Hf2Co4P3 in P-62m by r2SCAN -> E_form -0.94 eV/atom
AgZn in I4_1/amd by r2SCAN -> average Bader charge of Ag -0.26 e, average Bader charge of Zn 0.26 e
InO2Rb in Pbca, carriers: electrons by HSE06 -> m_e* (HSE06, lightest direction) 0.37 mₑ, effective mass m* of electrons along the axis of largest mass from the HSE06 hybrid functional 0.37 mₑ, assured m*_DOS,e (HSE06) 0.36 mₑ, HSE06 conduction-band complexity factor 1, assured N_v*K* for electrons (HSE06) 1, HSE06 minimum direct CB1–CB2 splitting near the CBM 0.59 eV
BaYAuTe2S in Cmcm by r2SCAN+rVV10 -> volume per atom 28.6 Å^3/atom
CO2Zr6 in P-31m by r2SCAN -> volume per atom 16.3 Å^3/atom
B2RuTb in Pnma by r2SCAN -> principal EFG component V_zz at the Ru site 6.55 ×10²¹ V/m², η_Q(Ru) 0.78, Ru NQCC (absolute value) 72.9 MHz, max. NQR freq. (Ru) 20.0 MHz, principal EFG component V_zz at the B site 0.26 ×10²¹ V/m², η_Q(B) 0.90
Ca3Sn12Sr in P4/mmm by r2SCAN -> average Bader charge of Sr 1.28 e, average Bader charge of Ca 1.33 e, average Bader charge of Sn -0.44 e
zincblende GaP, diffusion of interstitial nickel, q = 0 by CCSD(T) embedded in RPA+ (remark: The region's orbitals weren't clearly set apart from the rest in both structures, so the two regions may not be alike) -> migration energy for three-dimensional diffusion 0.66 eV
CuO6ReSr2 in C2/m by r2SCAN -> electron effective mass along the b axis 1.1 mₑ, conduction-band effective mass 8° off the bc-plane normal 1.5 mₑ, electron effective mass along a direction 8° from [001] 2.5 mₑ
AuGe2LaNi in I-4m2 by r2SCAN -> CIELAB lightness L* 74, redness (a*) -4, b* coordinate in CIELAB colour space 1, CIELAB chroma 4
Y4Pt3Zn in Pmm2 by r2SCAN -> density of states at the Fermi energy 0.57 per eV per atom
AlO3Si in P-31m by r2SCAN+rVV10 -> volume per atom 10.7 Å^3/atom
AlIr2SrTi in I-4m2 by r2SCAN -> Re ε_r at 633 nm wavelength 4.4, Im(ε) at 633 nm 22
monoclinic perovskite BiO3Sc, p-type conduction by r2SCAN + SOC -> absolute Seebeck coefficient S(T = 900 K) at doping level N = 1e+18 cm⁻³ 845 uV/K, absolute Seebeck coefficient S(T = 900 K) at doping level N = 1e+19 cm⁻³ 646 uV/K, absolute Seebeck coefficient S(T = 900 K) at doping level N = 1e+20 cm⁻³ 448 uV/K, absolute Seebeck coefficient S(T = 900 K) at doping level N = 1e+21 cm⁻³ 252 uV/K
Cu3MoTe4 in P-43m by PBEsol+DMFT at 600 K with a fixed double counting -> share of the density of states projected onto magnetic ions at the poorer gap edge in dynamical mean-field theory (0 if there is no gap or a wide band sets it) 0.00 %
Y2ScMgN in P4/mmm by r2SCAN -> principal EFG component V_zz at the Y site -9.31 ×10²¹ V/m², η_Q(Y) 0.00, principal EFG component V_zz at the Sc site -9.90 ×10²¹ V/m², η_Q(Sc) 0.00, Sc NQCC (absolute value) 52.6 MHz, max. NQR freq. (Sc) 11.3 MHz
Cu5Sn2Te7 in C2 by r2SCAN+rVV10 -> elastic tensor component C11 86.1 GPa, elastic tensor component C12 47.0 GPa, elastic tensor component C13 38.4 GPa, elastic tensor component C22 74.6 GPa, elastic tensor component C23 49.4 GPa, elastic tensor component C33 82.5 GPa
(001)-oriented InPd5Se surface in P4/mmm, terminated by half a layer of Se, with 2 Pd beneath by r2SCAN -> surface energy σ 0.77 J/m^2
C2H6FeO6 in P2_1/c by r2SCAN+U+rVV10 shifted to the HSE06 gap -> direct absorption onset at α = 1 μm⁻¹ 4.04 eV, calculated onset–gap separation (E_onset − E_gap) 0.44 eV, direct absorption onset at α = 10 μm⁻¹ 6.50 eV, linear absorption coefficient (direct transitions, 589 nm) 0.00 per μm, ideal PCE at 0.5 μm absorber thickness (direct transitions only) 0.1 %
FeGeO4Zn in P4_122 by r2SCAN+U -> volume per atom 10.6 Å^3/atom
8H-BaMnO3 in P63/mmc by r2SCAN+U -> m_h (∥ ab) 3.5 mₑ, effective mass of holes in the c direction 3.1 mₑ
Nb2Ta in Cmmm by PET-MAD-S 1.6 (machine-learned potential) (remark: without LO-TO splitting) -> highest-frequency Γ mode without LO–TO splitting 183 cm^-1
MoN2Y in Pnma by r2SCAN -> principal EFG component V_zz at the Y site 3.13 ×10²¹ V/m², η_Q(Y) 0.50, principal EFG component V_zz at the Mo site -9.25 ×10²¹ V/m², η_Q(Mo) 0.38, Mo NQCC (absolute value) 4.92 MHz, max. NQR freq. (Mo) 1.44 MHz
CSn2Ta2 in P-3m1 by r2SCAN -> mass density 10.68 g/cm^3, E_compound − E_competing phases 198 meV atom⁻¹, cohesive energy 6.23 eV/atom, total DOS at the Fermi energy 0.46 per eV per atom